We ran r²SCAN on TaVMo [P4/nmm] and found that its L* is 81, its a* value is 0.00, its CIELAB b* (+ yellow, − blue) is 3 and its chroma in the CIE L*a*b* colour space is 3.

We ran r²SCAN on CaSr7 [Fm-3m, #225] and found that its L* is 88, its a* value is -5, its CIELAB b* (+ yellow, − blue) is 11 and its chroma in the CIE L*a*b* colour space is 12.

When Au2RhLa [I4/mmm, #139] is calculated with r²SCAN, the L* is 77, the a* value is 3, the CIELAB b* (+ yellow, − blue) is 2 and the chroma in the CIE L*a*b* colour space is 3.

When NiPt2Ge [Fmmm, #69] is calculated with r²SCAN, the L* is 81, the a* value is 0.00, the CIELAB b* (+ yellow, − blue) is 2 and the chroma in the CIE L*a*b* colour space is 2.

When RhPt3Se8 [R-3m, #166] is calculated with r2SCAN+rVV10, the L* is 73, the a* value is -2, the CIELAB b* (+ yellow, − blue) is -3 and the chroma in the CIE L*a*b* colour space is 3.

When niobium indium carbide (Nb2InC) [R-3m, #166] is calculated with r²SCAN, the L* is 75, the a* value is 2, the CIELAB b* (+ yellow, − blue) is -3 and the chroma in the CIE L*a*b* colour space is 3.

When rhombohedral arsenic is calculated with r2SCAN+rVV10, the L* is 77, the a* value is -1, the CIELAB b* (+ yellow, − blue) is -1 and the chroma in the CIE L*a*b* colour space is 1.

When Ga3ZnPt4Sr2 [P-4m2, #115] is calculated with r²SCAN, the L* is 82, the a* value is -2, the CIELAB b* (+ yellow, − blue) is 8 and the chroma in the CIE L*a*b* colour space is 8.

We ran r²SCAN on Ru4NiV3 [I4/mmm, #139] and found that its L* is 85, its a* value is 1, its CIELAB b* (+ yellow, − blue) is 0.00 and its chroma in the CIE L*a*b* colour space is 1.

We ran r²SCAN on Am2ON [R-3m] and found that its L* is 61, its a* value is -5, its CIELAB b* (+ yellow, − blue) is 6 and its chroma in the CIE L*a*b* colour space is 8.

When La4MgZn2Al [R-3m] is calculated with r²SCAN, the L* is 83, the a* value is -5, the CIELAB b* (+ yellow, − blue) is 4 and the chroma in the CIE L*a*b* colour space is 6.

We ran r²SCAN on ZnRu5Hf2B2 [P4/mbm, #127] and found that its L* is 73, its a* value is 1, its CIELAB b* (+ yellow, − blue) is -3 and its chroma in the CIE L*a*b* colour space is 3.

We ran r²SCAN on Pd12Sn3As [P4/mmm] and found that its L* is 85, its a* value is -1, its CIELAB b* (+ yellow, − blue) is 1 and its chroma in the CIE L*a*b* colour space is 2.

When AuMnLa2C [P4/mmm, #123] is calculated with r²SCAN, the L* is 74, the a* value is 2, the CIELAB b* (+ yellow, − blue) is 5 and the chroma in the CIE L*a*b* colour space is 5.

When Pd4InBi [C2/m] is calculated with r²SCAN, the L* is 82, the a* value is 0.00, the CIELAB b* (+ yellow, − blue) is 10 and the chroma in the CIE L*a*b* colour space is 10.

When In2Ir2Mg [Immm, #71] is calculated with r²SCAN, the L* is 76, the a* value is 0.00, the CIELAB b* (+ yellow, − blue) is 4 and the chroma in the CIE L*a*b* colour space is 4.